DFT results

Crystal & Space group & Method & Remark & Result \\
\hline
CsRbLi$_{2}$I$_{4}$ & Imm2 & rSCAN & - & cell volume V (16 atoms) 668.4 Å³; volume per atom 41.77 Å³ \\
Mg$_{2}$Pt$_{4}$As & P4/mmm & DFT (r2SCAN) & - & cell volume V (Z = 1) 113.3 Å³; volume per atom 16.18 Å³ \\
In$_{4}$GeTe$_{4}$ & Pa$\bar{3}$ & r2SCAN+rVV10 & - & cell volume V 2330 Å³; number of atoms in the cell 72 \\
PbGe11 & C222 & DFT (r2SCAN) & - & cell volume V 579.8 Å³; number of atoms in the cell 24; volume per atom 24.16 Å³ \\
cubic antiperovskite Ba$_{3}$SnO & - & N12 & - & cell volume V (Z = 1) 158.4 Å³; volume per atom 31.67 Å³ \\
Zr$_{2}$SSe$_{3}$ & Pmm2 & r2SCAN+D3(BJ) & - & cell volume V 298.5 Å³; number of formula units Z 2 \\
In$_{2}$SnS$_{4}$ & C2/m & DFT (r2SCAN) & - & cell volume V (14 atoms) 341.3 Å³; volume per atom 24.38 Å³ \\
UHfTa$_{2}$C$_{4}$ & P6$_{3}$/mmc & DFT (r2SCAN) & - & cell volume V 201.0 Å³; number of formula units Z 2 \\
C4H3RuO4P & Cc & SevenNet-l3i5+D3(BJ) (machine-learned potential) & doubtful: it relaxed to a cell whose proportions differ from the given one's by over 8% & cell volume V 770.9 Å³; number of atoms in the cell 52 \\
Ba$_{3}$BiN$_{6}$ & Pm$\bar{3}$ & DFT (r2SCAN) & - & cell volume V (10 atoms) 312.8 Å³ \\
KNb$_{3}$O$_{8}$ & Cmcm & r2SCANh & - & cell volume V (48 atoms) 721.9 Å³ \\
Ge$_{2}$Sn & I$\bar{4}$m2 & GFN1-xTB (tight binding) & - & cell volume V 321.6 Å³; number of atoms in the cell 12 \\
CaAs$_{2}$P & P$\bar{1}$ & r2SCAN+rVV10 & - & cell volume V (8 atoms) 176.0 Å³ \\
AuCuSn2 & P-3m1 & PET-OMat-S (machine-learned potential) & - & cell volume V (4 atoms) 86.43 Å³ \\
V$_{3}$S$_{4}$ & C2/m & DFT (r2SCAN) & - & cell volume V (Z = 2) 218.4 Å³; volume per atom 15.60 Å³ \\
SrPtCuZn & R3m & PET-OMAD-S (machine-learned potential) & - & cell volume V (hexagonal axes) 251.7 Å³; number of formula units Z 3 \\
AcSeBr & P21/c & r2SCAN+rVV10 & - & cell volume V (Z = 4) 426.2 Å³ \\
PdClF3 & P1 & r2SCAN+rVV10 & - & cell volume V (20 atoms) 348.4 Å³; volume per atom 17.42 Å³ \\
ZrAl$_{2}$Si & I4/mmm & DFT (r2SCAN) & - & cell volume V (Z = 2) 133.2 Å³ \\
PtCoB$_{2}$ & I$\bar{4}$m2 & DFT-PBE & - & cell volume V (Z = 4) 150.4 Å³; volume per atom 9.401 Å³ \\
Ti$_{2}$V & Cmmm & DFT (r2SCAN) & - & cell volume V 198.8 Å³; number of formula units Z 4 \\
Ca$_{2}$SiS$_{4}$ & P2$_{1}$/m & hybrid DFT (HSE06) & - & cell volume V (14 atoms) 313.6 Å³ \\
C$_{6}$H$_{16}$Cl$_{6}$HfN$_{2}$S$_{2}$ & P2$_{1}$/c & r2SCAN+rVV10 & - & cell volume V (66 atoms) 861.3 Å³; volume per atom 13.05 Å³ \\
AgAuBr$_{4}$ & C2/c & r2SCAN+D3(BJ) & - & cell volume V (Z = 4) 667.4 Å³ \\